DFT-r2SCAN predicts that PdCoMn4Mo6 (I4/mmm) (constrained to the V6Mn4CoPd lattice) (remark: doubtful: the cells may be in different spin or electronic states, so their differences needn't come from the stated change) has a frequency of the lowest Γ-point optical mode (negative values denote imaginary frequencies) of -101.3 cm-1.